Calculated properties

amorphous germanium-tellurium-selenium (7 at.% Ge, 55 at.% Te and 38 at.% Se) / r2SCAN with HSE06's shift (remark: a learned potential made the glass) / refractive index at 1550 nm: 4.293
CaPd4CuSn2 (R-3m) / r2SCAN / ρλ along the worst axis: 16.5 ×10⁻¹⁶ Ω m²
CsO8P2Tc (R-3) / r2SCAN / Tc 4d partial density of states at the Fermi level per eV per Tc atom: 0.95 / P 3p partial density of states at the Fermi level per eV per P atom: 0.007 / O 2p partial density of states at the Fermi level per eV per O atom: 0.12
AsCdPSi (Cc), electrons / HSE06 + spin-orbit coupling / thermopower at 600 K for a doping level of 1e+18 cm⁻³: -469 uV/K / thermopower at 600 K for a doping level of 1e+19 cm⁻³: -277 uV/K / thermopower at 600 K for a doping level of 1e+20 cm⁻³: -140 uV/K / thermopower at 600 K for a doping level of 1e+21 cm⁻³: -80 uV/K
calcium tetraborate (Pmn2_1) / r2SCAN / energy above the ground-state hull: 6 meV per atom / atomisation energy per atom: 6.69 eV/atom / volumetric mass density: 3.35 g cm⁻³
CdZrF6 (Fm-3m), electrons / r2SCAN + spin-orbit coupling / thermopower at 900 K for a doping level of 1e+18 cm⁻³: -598 uV/K / thermopower at 900 K for a doping level of 1e+19 cm⁻³: -400 uV/K / thermopower at 900 K for a doping level of 1e+20 cm⁻³: -212 uV/K / thermopower at 900 K for a doping level of 1e+21 cm⁻³: -79 uV/K
rubidium metaphosphate(011) surface (Cmcm) / r2SCAN (remark: perhaps lowered by a distortion) / specific surface energy: 0.1 J/m²
MnPbRh2 (Fm-3m) / r2SCAN / bare intraband plasma frequency ħω_p: 4.68 eV / energy of the lowest plasmon mode: 13.54 eV / solar absorptance α_s (opaque): 48 % / light transmittance τ_v of a 10 nm layer: 30 % / average imaginary part of the interband relative permittivity (800–2500 nm): 21
MoO8Sr2W (I-4) / PBEsol / compression modulus: 72 GPa
orthorhombic Ir3Si4(100)/tetragonal LaOF(001) interface / r2SCAN+rVV10 / smallest cross-interface atomic separation: 1.74 Å / potential step due to the interface dipole: 0.93 eV
φ-AgIn2 (I4/mcm), at p = 1 GPa / r2SCAN (remark: without LO-TO splitting) / highest optical phonon frequency at Γ: 169 cm^-1
Ag2IrSc4Zn (R-3m) / PET-OMAD-S (machine-learned potential) / frequency of the lowest Γ-point optical mode (negative values denote imaginary frequencies): 71.42 cm^-1
CrCu7 (Fm-3m) / r2SCAN / V_zz at the Cr nucleus: 0.00 ×10²¹ V/m²
Br8Hg2PdRb2 (C2/m) / r2SCAN + spin-orbit coupling (remark: The undoped crystal's own electrons and holes change the coefficient by 10 μV/K or more up to 10¹⁸ per cm³ at 900 K, and the second set's often at heavier doping and lower temperature too. Those values hang on the gap, and on giving electrons and holes the same relaxation time. r2SCAN usually makes a gap too narrow; The holes are so heavy that they may hop rather than move in bands, which the calculation assumes) / intrinsic Seebeck coefficient at 900 K: -862 uV/K
TiAu2Zn3 (C2/m) / r2SCAN / nearest-neighbour bond length d(Au–Zn): 2.54 Å / NN Ti–Ti separation: 2.72 Å
NiCu4 (I4/m), -2.4% biaxial strain in the (001) plane / r2SCAN+rVV10 / average DOS within approximately ±0.2 eV of the Fermi level: 0.399 states/eV per atom / elastic strain energy: 7.541 meV per atom / ⟨σ_∥⟩ (tension positive): -5.055 GPa